First-principles data

Crystal  Space group  System  Functional  Remark  Result
Ca4SiN4  P21/c  Ca vacancy, site 4e at 0.35 0.65 0.23, in the growth that favours it most  r2SCAN with HSE06 band edges  -  formation energy with Fermi level at valence band top (charge +2) 2.60 eV; formation energy with Fermi level at valence band top (charge -1) 4.56 eV; formation energy with Fermi level at valence band top (charge -2) 5.74 eV
RbI3 (rubidium triiodide)  Pnma, #62  Rb vacancy, in equilibrium with the competing phases the host would decompose into  r2SCAN+rVV10 with HSE06 band edges  -  formation energy with Fermi level at valence band top (charge +1) 0.82 eV; formation energy with Fermi level at valence band top (charge 0) 0.97 eV; formation energy with Fermi level at valence band top (charge -1) 1.75 eV
SrS3 (strontium trisulfide)  Aea2, #41  P incorporated on the S sublattice, under growth conditions most conducive to the defect, on the 4a site at (0, 0, 0.46)  r2SCAN+rVV10 with HSE06 band edges  -  formation energy with Fermi level at valence band top (charge +1) 1.70 eV; formation energy with Fermi level at valence band top (charge 0) 1.84 eV; formation energy with Fermi level at valence band top (charge -1) 2.83 eV
orthorhombic palladium disulfide  -  O incorporated on the S sublattice, Δμ at the growth limit of lowest defect ΔH_f  r2SCAN+rVV10 with HSE06 band edges  -  formation energy with Fermi level at valence band top (charge 0) 1.24 eV; formation energy with Fermi level at valence band top (charge -1) 2.39 eV
Cl1 In1 S4 Sb2  C2/m, #12  antisite Sb on the In sublattice, Δμ at the growth limit of lowest defect ΔH_f  r2SCAN+rVV10 with HSE06 band edges  further charges may be stable  formation energy with Fermi level at valence band top (charge +2) -1.14 eV; formation energy with Fermi level at valence band top (charge +1) -0.54 eV; formation energy with Fermi level at valence band top (charge 0) 0.03 eV
Ge1 O8 Y4  Pnma, #62  Ce incorporated on the Y sublattice, Wyckoff position 4c at (0.02, 0.25, 0.03), growth conditions giving the defect its lowest formation energy  r2SCAN with HSE06 band edges  -  formation energy with Fermi level at valence band top (charge +1) -2.57 eV; formation energy with Fermi level at valence band top (charge 0) 0.86 eV; formation energy with Fermi level at valence band top (charge -2) 8.82 eV; formation energy with Fermi level at valence band top (charge -3) 11.84 eV
Hg2 Mg1 Se3  Imm2, #44  antisite Mg on the Hg sublattice, Δμ at the growth limit of lowest defect ΔH_f  r2SCAN+rVV10 with HSE06 band edges  -  formation energy with Fermi level at valence band top (charge +2) 0.99 eV; formation energy with Fermi level at valence band top (charge 0) -0.01 eV
Y3InO6  R-3  interstitial In, in the growth that favours it most  r2SCAN with HSE06 band edges  -  formation energy with Fermi level at valence band top (charge -3) 17.72 eV
Ba1 O3 Sn2  C2/c, #15  Nd incorporated on the Sn sublattice, Δμ at the growth limit of lowest defect ΔH_f  r2SCAN with HSE06 band edges  further charges may be stable  formation energy with Fermi level at valence band top (charge +1) 0.53 eV
AlSb  F-43m  interstitial H, in the growth that favours it most  r2SCAN+rVV10 with HSE06 band edges  -  formation energy with Fermi level at valence band top (charge +1) 1.33 eV; formation energy with Fermi level at valence band top (charge 0) 2.40 eV; formation energy with Fermi level at valence band top (charge -1) 2.53 eV
Li14 O14 Pb3 Rb2  Immm, #71  Cr incorporated on the Li sublattice, Wyckoff 8l, (x, y, z) = (0, 0.35, 0.27), allowed chemical potentials minimizing the defect's ΔH_f  r2SCAN with HSE06 band edges  further charges may be stable  formation energy with Fermi level at valence band top (charge +5) -2.10 eV; formation energy with Fermi level at valence band top (charge +4) -2.39 eV; formation energy with Fermi level at valence band top (charge +3) -2.01 eV; formation energy with Fermi level at valence band top (charge +1) 2.69 eV; formation energy with Fermi level at valence band top (charge 0) 5.41 eV
La1 Mg1 O6 Sr1 Ta1  Pc, #7  Zr incorporated on the La sublattice, Δμ at the growth limit of lowest defect ΔH_f  r2SCAN with HSE06 band edges  -  formation energy with Fermi level at valence band top (charge +1) -2.48 eV; formation energy with Fermi level at valence band top (charge 0) 2.26 eV; formation energy with Fermi level at valence band top (charge -1) 7.46 eV
B-tantalum pentoxide  -  Ta self-interstitial, Δμ at the growth limit of lowest defect ΔH_f  r2SCAN with HSE06 band edges  further charges may be stable  formation energy with Fermi level at valence band top (charge +5) -16.64 eV; formation energy with Fermi level at valence band top (charge +4) -12.96 eV; formation energy with Fermi level at valence band top (charge +3) -9.45 eV; formation energy with Fermi level at valence band top (charge +2) -5.67 eV; formation energy with Fermi level at valence band top (charge +1) -1.92 eV; formation energy with Fermi level at valence band top (charge 0) 2.27 eV
Ba4 O10 Ti3  Fmm2, #42  interstitial H, Δμ at the growth limit of lowest defect ΔH_f  r2SCAN with HSE06 band edges  -  formation energy with Fermi level at valence band top (charge +1) -1.51 eV; formation energy with Fermi level at valence band top (charge -1) 4.87 eV
Ba1 Pd1 S2  Cmcm, #63  interstitial H, Δμ at the growth limit of lowest defect ΔH_f  r2SCAN+rVV10 with HSE06 band edges  further charges may be stable  formation energy with Fermi level at valence band top (charge +1) 0.44 eV; formation energy with Fermi level at valence band top (charge 0) 1.44 eV; formation energy with Fermi level at valence band top (charge -1) 2.84 eV; formation energy with Fermi level at valence band top (charge -2) 4.56 eV
ordered ZnSiAs1.5P0.5  C2, #5  Al incorporated on the Zn sublattice, Δμ at the growth limit of lowest defect ΔH_f  r2SCAN with HSE06 band edges  -  formation energy with Fermi level at valence band top (charge +1) -0.45 eV; formation energy with Fermi level at valence band top (charge 0) 1.31 eV; formation energy with Fermi level at valence band top (charge -1) 3.33 eV